Sr3GeO in Pnma by Boltzmann equation in r2SCAN+rVV10 -> mean lattice thermal conductivity at 300 K by the Boltzmann equation in r2SCAN 1.97 W/(m K), lattice thermal conductivity in its worst direction at 300 K by the Boltzmann equation in r2SCAN 1.88 W/(m K), ratio of the best direction's lattice thermal conductivity to the worst's at 300 K by the Boltzmann equation in r2SCAN 1.10